compound & functional & remark & hole barrier height [eV] \\
\hline
interface between crystalline Hf3Lu and ZrO2, with 2 O/nm² at the interface & r2SCAN with HSE06 band edges & a learned potential made the glass; doubtful & 4.284 \\
interface between Au3Ta and HfO2 & r2SCAN with HSE06 band edges & a learned potential made the glass; doubtful & 3.484 \\
crystalline Hf3MoN4 on amorphous ZrO2 with 4.5 O/nm² between them & r2SCAN with HSE06 band edges & a learned potential made the glass; doubtful & 3.602 \\
interface between W3Ni and ZrO2 & r2SCAN with HSE06 band edges & a learned potential made the glass; doubtful & 3.795 \\
film of Ca on InAlP2 (001) & r2SCAN with HSE06 band edges & this method failed a lab check: a barrier's change between two contacts on one III–V crystal; this method failed a lab check: a barrier's change between two nitrides or other such compounds on Si or Ge & 2.12 \\
interface between crystalline Ni3Ru and Al2O3 & r2SCAN with HSE06 band edges & a learned potential made the glass; doubtful & 3.517 \\
interface between crystalline W3VN4 and Al2O3, with 7 O/nm² at the interface & r2SCAN with HSE06 band edges & a learned potential made the glass; doubtful & 2.455 \\
interface between Ir3Hf and Al2O3 & r2SCAN with HSE06 band edges & a learned potential made the glass; doubtful & 3.76 \\